Simulation summary

formula	symmetry	case	theory	remark	result
Li2ZnGeS4	Pc	-	r2SCAN meta-GGA	-	dominant Raman mode frequency 367 cm^-1; area percentage of the strongest Raman peak 18; scattering efficiency of the most intense Raman band 230 ×10⁻⁹ per cm per sr; total Raman efficiency S_tot 1200 ×10⁻⁹ per cm per sr; average electronic dielectric constant 4.58
SnGe2Si5	R3m	-	SevenNet-l3i5 (machine-learned potential)	-	average volume per atom 22.9 Å³ per atom
Fe5SiB2	I4/mcm	(111) surface	DFT (PBEsol)	-	surface energy σ 2.89 J/m²
WSeTe/PtSe2 heterobilayer	-	-	r2SCAN+rVV10 with HSE06 band edges	this method failed a lab check: barrier for holes	ΔE_v (bottom layer relative to the top layer) -1.027 eV
MgCdSeS	P3m1	-	r2SCAN meta-GGA	signs depend on the cell's orientation	nonlinear optical coefficient d33 -9.53 pm/V; nonlinear optical coefficient d22 -5.83 pm/V; nonlinear optical coefficient d31 1.23 pm/V
SrCa3Se2S2	I4/mmm	face: (0 0 1)	r2SCAN+rVV10	-	⟨γ⟩_Wulff 0.56 J/m²; Wulff area fraction of the main facet family 66 %; flatness of the crystal's equilibrium form 1.02; elongation of the Wulff polyhedron 1; sphericity of the equilibrium crystal shape 0.81; nanoparticle formation energy (size 5 nm) -2.256 eV/atom
Ta2RhCu	P4mm	-	r2SCAN meta-GGA	-	bare intraband plasma frequency ħω_p 3.76 eV; minimum Drude plasma frequency over polarization directions 2.51 eV; energy of the lowest-lying plasmon 17.26 eV; absorptance averaged over the solar spectrum in the opaque limit 44 %; daylight transmittance of a 10 nm film 18 %; bandwidth of hyperbolic dispersion 0.00 eV
Ga4Al3Sb3As4	Imm2	-	SevenNet-0 (machine-learned potential)	-	G_VRH 20.14 GPa; Hill-averaged Young's modulus 53.32 GPa; Poisson's ratio (Voigt–Reuss–Hill average) 0.324; estimated Vickers hardness (empirical correlation) 3.041 GPa; polycrystalline longitudinal sound velocity 4.082 km/s; v_t (polycrystal) 2.083 km/s